DFT results

Task: estimate the PBE result for Cs2PtS2 in Immm.
Answer: unit-cell volume 299.5 Å³ and number of atoms in the cell 10

Task: estimate the r²SCAN result for rhombohedral Zr7Lu8N6 in R-3m.
Answer: unit cell volume (hexagonal axes, Z = 3) 1152 Å³

Q: What does r²SCAN give for tetragonal ordered Ba0.5Ca0.5Mg in P4/mmm?
A: The volume of the conventional unit cell (4 atoms) is 145.6 Å³.

Task: estimate the r²SCAN result for orthorhombic ordered MgPd5Al1.5Ga0.5 in Amm2.
Answer: unit cell volume (32 atoms) 472.2 Å³

Task: estimate the SevenNet-0 (machine-learned potential) result for cubic K2SeBr6 in Fm-3m.
Answer: cell volume 1226 Å³ and number of atoms in the cell 36

Q: What does LDA give for tetragonal Al2RhNiTh in P4/nmm?
A: The unit-cell volume (Z = 2) is 168.0 Å³.

Task: estimate the SevenNet-0 (machine-learned potential) result for rhombohedral Ni5FeTe6 in R-3.
Answer: cell volume V (hexagonal axes) 662.4 Å³ and number of formula units Z 3

Q: What does r²SCAN give for orthorhombic SnSi4CGe4 in Imm2?
A: The volume of the unit cell (20 atoms) is 401.3 Å³.

Q: What does r²SCAN give for Li3Tc3Ir4Pd2 in P-6m2?
A: The unit cell volume is 166.8 Å³ and the number of atoms in the cell is 12.

Task: estimate the r²SCAN result for baddeleyite-type NbNO.
Answer: cell volume (Z = 4) 128.6 Å³ and volume per atom 10.72 Å³

Q: What does LDA give for hexagonal Ti in P6/mmm?
A: The unit-cell volume (3 atoms) is 47.58 Å³.

Q: What does PBEsol give for tetragonal Cu4Rh in I4/mmm?
A: The volume of the unit cell (Z = 2) is 118.5 Å³.

Task: estimate the r²SCAN result for orthorhombic Ga4CoIrSc2 in Amm2.
Answer: cell volume (16 atoms) 256.8 Å³

Task: estimate the PET-OMat-S (machine-learned potential) result for orthorhombic NbVO4 in Cmm2.
Answer: unit cell volume 140.5 Å³ and number of atoms in the cell 12

Q: What does r²SCAN give for Ca11MgGa8Al3Si12AsN36 in P1?
A: The cell volume V is 859.0 Å³ and the number of formula units Z is 1.

Task: estimate the r²SCAN result for tetragonal LiKS in P4/nmm.
Answer: unit cell volume 129.1 Å³ and number of atoms in the cell 6

Q: What does r²SCAN give for rhombohedral Au2PtNi in R3m?
A: The volume of the conventional unit cell (hexagonal axes) is 186.5 Å³ and the number of atoms in the cell is 12.

Q: What does PBEsol give for chalcopyrite SnZnSb2?
A: The volume of the unit cell (16 atoms) is 497.2 Å³.

Q: What does r²SCANh give for orthorhombic Co2BaO3 in Fdd2?
A: The unit-cell volume (48 atoms) is 693.1 Å³ and the volume per atom is 14.44 Å³.

Q: What does r²SCAN give for MgBe7O8 in P3m1?
A: The conventional cell volume (Z = 1) is 118.7 Å³.

Q: What does HSE06 give for orthorhombic MgCa2TeS2 in Immm?
A: The unit cell volume (12 atoms) is 288.8 Å³.

Task: estimate the HSEsol result for tetragonal InZn3Eu in I4mm.
Answer: conventional cell volume 213.1 Å³ and number of atoms in the cell 10

Q: What does RPBE give for cristobalite-type BPO4 in I-4?
A: The volume of the unit cell is 136.4 Å³ and the number of atoms in the cell is 12.

Task: estimate the r²SCAN result for Ba2InF7 in P21/c.
Answer: unit-cell volume 642.8 Å³ and number of formula units Z 4